Simulation summary

| formula | space group | case | method | result |
|---|---|---|---|---|
| Zr2Ta2Rh | I4/mmm, No. 139 | - | PET-OMAD-S (machine-learned potential) | lowest optical-branch frequency at the BZ center (negative for an imaginary mode) 82.74 cm^-1 |
| SrAu2Si2 | I4/mmm, No. 139 | - | PET-MAD-S 1.6 (machine-learned potential) | lowest optical-branch frequency at the BZ center (negative for an imaginary mode) 48.65 cm^-1 |
| InSbSeTe2 | C2/m, No. 12 | uniaxial strain ε = +1% along [010] | MACE-MPA-0+D3(BJ) (machine-learned potential) | lowest optical-branch frequency at the BZ center (negative for an imaginary mode) 36.85 cm^-1 |
| ScLiS2 | R3m, No. 160 | - | r²SCAN | lowest optical-branch frequency at the BZ center (negative for an imaginary mode) 132.9 cm^-1; average electronic part of the relative permittivity 5.401; zero-frequency electronic refractive index (directional average) 2.324; double refraction (ne − no) -0.422 |